Simulation summary

crystal & symmetry & functional & result \\
\hline
La3Ga5O12 & Ia-3d & r²SCAN & modulus of the oxygen nuclear quadrupole coupling e²Qq/h 4.60 MHz; highest ν$_{NQR}$(O) 1.31 MHz \\
RbK2SeF & P4/mmm & r2SCAN+rVV10 & modulus of the potassium nuclear quadrupole coupling e²Qq/h 3.95 MHz; highest ν$_{NQR}$(K) 1.98 MHz; electric field gradient V$_{zz}$ at Se 4.16 ×10²¹ V/m²; quadrupole asymmetry parameter for selenium 0.00; electric field gradient V$_{zz}$ at F -1.10 ×10²¹ V/m²; quadrupole asymmetry parameter for fluorine 0.00 \\
CaBi2TeO8 & Cmmm & r²SCAN & modulus of the bismuth nuclear quadrupole coupling e²Qq/h 203 MHz; highest ν$_{NQR}$(Bi) 33.9 MHz; electric field gradient V$_{zz}$ at Te 6.28 ×10²¹ V/m²; quadrupole asymmetry parameter for tellurium 0.36 \\
CuGa2Cl8 & P21/c & r2SCAN+U+rVV10 & modulus of the gallium nuclear quadrupole coupling e²Qq/h 30.4 MHz; highest ν$_{NQR}$(Ga) 17.1 MHz \\
Mg$_{2}$Cu$_{3}$In & P6$_{3}$/mmc & r²SCAN & modulus of the copper nuclear quadrupole coupling e²Qq/h 20.1 MHz; highest ν$_{NQR}$(Cu) 10.3 MHz; electric field gradient V$_{zz}$ at In -7.66 ×10²¹ V/m²; quadrupole asymmetry parameter for indium 0.00; modulus of the indium nuclear quadrupole coupling e²Qq/h 143 MHz; highest ν$_{NQR}$(In) 23.8 MHz \\
InTiS2 & C2/m & r²SCAN & modulus of the titanium nuclear quadrupole coupling e²Qq/h 12.0 MHz; highest ν$_{NQR}$(Ti) 2.56 MHz; electric field gradient V$_{zz}$ at S 1.12 ×10²¹ V/m²; quadrupole asymmetry parameter for sulfur 0.81; modulus of the sulfur nuclear quadrupole coupling e²Qq/h 1.87 MHz; highest ν$_{NQR}$(S) 1.03 MHz \\
BaRu2Ge2 & Fddd & r²SCAN & modulus of the ruthenium nuclear quadrupole coupling e²Qq/h 59.5 MHz; highest ν$_{NQR}$(Ru) 16.7 MHz; electric field gradient V$_{zz}$ at Ge 13.5 ×10²¹ V/m²; quadrupole asymmetry parameter for germanium 0.71; modulus of the germanium nuclear quadrupole coupling e²Qq/h 64.1 MHz; highest ν$_{NQR}$(Ge) 10.2 MHz \\
C$_{4}$H$_{8}$Cl$_{3}$NO & Cc & r2SCAN+rVV10 & modulus of the nitrogen nuclear quadrupole coupling e²Qq/h 3.88 MHz; highest ν$_{NQR}$(N) 3.00 MHz \\
LiCuGa$_{2}$S$_{4}$ & I$\bar{4}$ & r²SCAN & modulus of the copper nuclear quadrupole coupling e²Qq/h 8.04 MHz; highest ν$_{NQR}$(Cu) 4.02 MHz; electric field gradient V$_{zz}$ at S -10.0 ×10²¹ V/m²; quadrupole asymmetry parameter for sulfur 0.69; modulus of the sulfur nuclear quadrupole coupling e²Qq/h 16.8 MHz; highest ν$_{NQR}$(S) 9.06 MHz \\
MgPd$_{4}$Zn$_{2}$Ge & P4/mmm & r²SCAN & modulus of the palladium nuclear quadrupole coupling e²Qq/h 10.4 MHz; highest ν$_{NQR}$(Pd) 3.03 MHz; electric field gradient V$_{zz}$ at Ge 1.10 ×10²¹ V/m²; quadrupole asymmetry parameter for germanium 0.00; modulus of the germanium nuclear quadrupole coupling e²Qq/h 5.20 MHz; highest ν$_{NQR}$(Ge) 0.867 MHz \\
Zr$_{3}$Pt$_{3}$ZnIn$_{2}$ & Amm2 & r²SCAN & modulus of the indium nuclear quadrupole coupling e²Qq/h 135 MHz; highest ν$_{NQR}$(In) 22.0 MHz \\
RbZnAlAs$_{2}$ & Cmme & r2SCAN+rVV10 & modulus of the zinc nuclear quadrupole coupling e²Qq/h 53.3 MHz; highest ν$_{NQR}$(Zn) 16.0 MHz; electric field gradient V$_{zz}$ at Al 0.74 ×10²¹ V/m²; quadrupole asymmetry parameter for aluminum 0.55; modulus of the aluminum nuclear quadrupole coupling e²Qq/h 2.64 MHz; highest ν$_{NQR}$(Al) 0.751 MHz \\
KSrUCl$_{6}$ & P$\bar{3}$1c & r2SCAN+U & modulus of the strontium nuclear quadrupole coupling e²Qq/h 16.3 MHz; highest ν$_{NQR}$(Sr) 2.71 MHz; electric field gradient V$_{zz}$ at Cl -3.14 ×10²¹ V/m²; quadrupole asymmetry parameter for chlorine 0.61; modulus of the chlorine nuclear quadrupole coupling e²Qq/h 6.20 MHz; highest ν$_{NQR}$(Cl) 3.28 MHz \\
Cu2HgI4 & P-42m & r2SCAN+rVV10 & modulus of the iodine nuclear quadrupole coupling e²Qq/h 523 MHz; highest ν$_{NQR}$(I) 140 MHz \\
KCuZrSe$_{3}$ & Cmcm & r²SCAN & modulus of the copper nuclear quadrupole coupling e²Qq/h 5.24 MHz; highest ν$_{NQR}$(Cu) 2.62 MHz; electric field gradient V$_{zz}$ at Zr 2.53 ×10²¹ V/m²; quadrupole asymmetry parameter for zirconium 0.46; modulus of the zirconium nuclear quadrupole coupling e²Qq/h 10.8 MHz; highest ν$_{NQR}$(Zr) 3.11 MHz \\
La$_{2}$Zr$_{2}$O$_{7}$ & Fd$\bar{3}$m & r²SCAN & modulus of the zirconium nuclear quadrupole coupling e²Qq/h 48.3 MHz; highest ν$_{NQR}$(Zr) 14.5 MHz \\